At the r2SCAN meta-GGA level, tetragonal EuCu4Al8 (#139) shows a Eu 5d projected DOS at the Fermi level (states/eV per Eu atom) of 0.35, a Eu 4f projected DOS at the Fermi level (states/eV per Eu atom) of 0.41, a Cu 3d projected DOS at the Fermi level (states/eV per Cu atom) of 0.052 and an Al 3p projected DOS at the Fermi level (states/eV per Al atom) of 0.15.